Calculated properties

BaSbF7 (space group P-1, No. 2); HSE06 hybrid DFT; electronic contribution to the dielectric constant: 2.19; index of refraction (n): 1.48; birefringence: 0.023; sub-gap reflectivity R: 0.037; electronic polarizability α_e: 9.03 Å³ per formula unit